Within HSE06, silver metasilicate (Ag2SiO3) (Pca2_1, orthorhombic) is found to have a theoretical electronic band gap of 2.01 eV.

Within r²SCAN, the copper manganese selenide CuMnSe4 (P2_1/c, monoclinic) is found to have a copper site moment of -0.14 μ_B and a manganese site moment of 4.20 μ_B.

a β-Al1.5In0.25Ga0.25O3/β-Al0.75In0.5Ga0.75O3 heterostructure, strained to β-Al1.5In0.5O3 (001) was studied in a dielectric-dependent hybrid + SOC (remark: this method failed a lab check: barrier for holes), where its valence band offset of β-Al1.5In0.25Ga0.25O3 with respect to β-Al0.75In0.5Ga0.75O3 equals -0.402 eV.

the niobium chromium boride Nb2CrB2 (P4/mbm, tetragonal) was studied in r²SCAN, where its theoretical density equals 7.54 g/cc, its energy relative to competing phases equals 22 meV/atom, its cohesion energy equals 6.38 eV atom⁻¹ and its N(EF) equals 0.27 per eV per atom.

Within HSE06 + SOC, holes in strontium titanium oxide Sr2Ti3O8 (C2/m, monoclinic) is found to have a peak relaxation-time-normalized power factor at room temperature of 14 ×10¹⁰ W/(m K² s), a peak relaxation-time-normalized power factor at 600 K of 25 ×10¹⁰ W/(m K² s) and a peak relaxation-time-normalized power factor at 900 K of 30 ×10¹⁰ W/(m K² s).

A (0 0 1) slab of potassium scandium titanium oxide KScTi2O6 (C2/c, monoclinic) (5.9-Å-thick slab) was studied in EV93, where its conduction band minimum below the vacuum level equals 1.57 eV.

Within HSE06, tetragonal molybdenum digermanide(1 0 0) (8.2-Å-thick slab) is found to have a theoretical electronic band gap of 0.00 eV. As measured, bulk MoGe2 (phase not stated) has a band gap of 0 eV (metallic, no gap).

Within r2SCAN+rVV10, C4H14F2N2O10P2U2 (P-1, triclinic) is found to have an EFG tensor eigenvalue Vzz for P of -1.94 ×10²¹ V/m², an EFG asymmetry parameter η at the P site of 0.42, an EFG tensor eigenvalue Vzz for F of 3.08 ×10²¹ V/m² and an EFG asymmetry parameter η at the F site of 0.68.

intermetallic Zr4RhPd3 (Pm, monoclinic) was studied in r²SCAN, where its hyperbolic bandwidth equals 0.00 eV and its average interband contribution to Im(ε) in the 800–2500 nm range equals 38.

Within r2SCAN+rVV10 with HSE06 band edges, a Co atom occupying a Nd lattice site in thallium neodymium sulfide TlNdS2 (R-3m, rhombohedral) (Δμ at the growth limit of lowest defect ΔHf) (remark: further charges may be stable) is found to have a formation energy (EF = Eg/2) of 0.95 eV.

the yttrium ruthenium platinum germanide Y2RuPt3Ge4 (P-4m2, tetragonal) was studied in r²SCAN, where its ε1 at 633 nm equals -3.5 and its imaginary part of the dielectric function at 633 nm equals 20.

Within r²SCAN, BiGa2SbS8 (Cmmm, orthorhombic) is found to have a formation enthalpy of -0.15 eV atom⁻¹.

CeS2Cl5 (P1, triclinic) was studied in HSE06, where its theoretical electronic band gap equals 3.18 eV.

Within r²SCAN, Y6GaS4 (Cmcm) is found to have a mean Y Bader volume of 17.4 Å3, a mean Ga Bader volume of 38.8 Å3 and a mean S Bader volume of 26.9 Å3.

Within r²SCAN, a (0 1 0) slab of gold phosphide Au2P3 (C2/m, monoclinic) (top layer a half layer of P, then Au) is found to have an average surface stress (fxx + fyy)/2 (positive in tension) of 1.5 N/m.

Within r2SCAN+rVV10, BaMgPd (Cmcm) is found to have an avg. Bader charge (Ba) of 1.02 e, an avg. Bader charge (Mg) of 1.42 e and an avg. Bader charge (Pd) of -2.44 e.

CsSc(SO4)2 (P-3m1) was studied in r2SCAN shifted to the HSE06 gap, where its refractive index extrapolated to infinite wavelength equals 1.57, its optical permittivity ε_opt equals 2.45, its index of refraction n for 589 nm light equals 1.58, its zero-frequency electronic birefringence Δn(0) equals 0.003, its Δn at 589 nm equals 0.002 and its V-number equals 58. In the lab, CsSc(SO4)2 (trigonal, anhydrous alum type, P321) shows a refractive index of 1.558 (single crystal, at 589 nm, in the basal plane).

Heusler AlCu2Ti ([110] axis strained uniaxially by -3%) was studied in vdW-DF2 (remark: without LO-TO splitting), where its highest optical phonon frequency at Γ equals 271 cm^-1.

Heusler SnZrPd2(1 1 1) (top layer Pd, then Zr) was studied in r²SCAN, where its work function Φ equals 4.42 eV.

Al on Zn's site in Zn3(AsO4)2 (P21/c) (site 2a at 0 0 0, in the growth that favours it most) was studied in r2SCAN with HSE06 band edges (remark: further charges may be stable), where its ΔEf(q = +1) with the Fermi energy at the VBM equals -2.27 eV and its ΔEf(q = -1) with the Fermi energy at the VBM equals 5.97 eV.

An O vacancy defect in moganite (silicon dioxide) (C2/c, monoclinic) (8f site, fractional coordinates 0.21, 0.43, 0.69) was studied in HSE06 (remark: further charges may be stable), where its (2+/0) charge transition level above the VBM equals 2.52 eV and its (2+/0) charge transition level below the CBM equals 5.26 eV.

intermetallic Ti3Mo2Ir (Cmmm, orthorhombic) was studied in r²SCAN, where its avg. Bader charge (Ti) equals 1.25 e, its avg. Bader charge (Mo) equals -0.90 e and its avg. Bader charge (Ir) equals -1.95 e.

Within r²SCAN, the calcium magnesium telluride Ca4MgTe5 (Immm, orthorhombic) (biaxially strained by +1% in the (001) plane) is found to have a min. optical phonon freq. at Γ (imag. as negative) of -64.89 cm^-1, a one-third of the trace of the high-frequency dielectric tensor of 6.157 and a directionally averaged long-wavelength refractive index of 2.481.

Within r2SCAN + SOC, LiAg3Br4 (I-42m) is found to have a depth of the split-off band below the valence-band maximum of 0.14 eV, a spin-orbit-induced spin splitting in the valence band of 0.00 meV, a VB spin-splitting coefficient α of 0.08 eV Å and a conduction-band spin splitting Δc of 0.00 meV.

AmMgH4 (Cmc21) was studied in r²SCAN, where its ρλ along the worst axis equals 322 ×10⁻¹⁶ Ω m² and its charge-current spin polarization Pj equals 100 %.

Within r2SCAN+rVV10, CH4MoN2O4 (P2/c) is found to have a hole effective mass at 17° from the a* axis of 2.9 m0, a b-axis hole mass mh,b of 4.5 m0 and an effective hole mass along a direction tilted 17° from the c axis of 9.6 m0.

Pr2Cu2O5 (Pbam) was studied in r²SCAN, where its ratio of bulk modulus to shear modulus equals 2.33, its vl equals 5.46 km s⁻¹, its S-wave velocity VS equals 2.85 km s⁻¹, its mean sound velocity vm equals 3.19 km s⁻¹, its Debye temp. equals 413 K and its minimum lattice thermal conductivity κ_min equals 1.2 W/(m K).

Within r²SCAN, intermetallic Sc4RhCu2Ga (R-3m, rhombohedral) is found to have a modulus of rigidity (G) of 46.3 GPa, an elastic modulus (E) of 121 GPa, a Poisson's ratio ν of 0.31, a theoretical density of 5.75 g/cc, a bulk modulus of elasticity of 104 GPa and a universal anisotropy index A^U of 0.43.

Within r²SCAN, the rubidium lithium tantalum oxide RbLi6TaO6 (R-3m, rhombohedral) is found to have an energy above the convex hull of 0.0 meV/atom, a cohesion energy of 4.89 eV atom⁻¹, a theoretical density of 4.73 g/cc and a formation enthalpy with spin-orbit coupling of -2.375 eV atom⁻¹.

Within r2SCAN+rVV10, Pbcn W2C(101) on P-3m1 BaMg2Sb2(10-11) (remark: this method failed a lab check: work of separation) is found to have an interface separation energy of 1.87 J/m².

Ca2CeThAs4 (P2/m) was studied in r2SCAN+rVV10, where its EFG tensor eigenvalue Vzz for Th equals 7.83 ×10²¹ V/m², its EFG asymmetry parameter η at the Th site equals 0.07, its modulus of the thorium nuclear quadrupole coupling e²Qq/h equals 589 MHz and its highest NQR transition frequency for Th equals 177 MHz.

monazite-type strontium selenate was studied in r²SCAN, where its bulk modulus B0 equals 61 GPa.